Computed values

Compound & Space group & Theory & Remark & Result \\
\hline
Ag1 Ga1 Mg2 Te4 & I4̄2m & r2SCAN+rVV10, harmonic & - & r²SCAN maximum phonon frequency ω_max 287 cm^-1; vib. entropy (298 K, r2SCAN) 330.4 J/(mol K); frequency of the most unstable phonon mode from r2SCAN (negative, or 0 if all modes are stable) 0 cm^-1; r2SCAN rms vibrational amplitude of Te per Cartesian direction at 0 K 0.0431 Å; average vibrational frequency of Te (r2SCAN) 103 cm^-1; average force constant of the Te atoms from the r2SCAN meta-GGA 107 N/m \\
melt-quenched amorphous 53.8In$_2$O$_3$·27.7SnO$_2$·18.5WO$_3$ & - & r2SCAN+rVV10 & a learned potential made the glass & vibrational entropy (300 K) 2.61 k_B per atom; phonon zero-point energy 64.1 meV/atom \\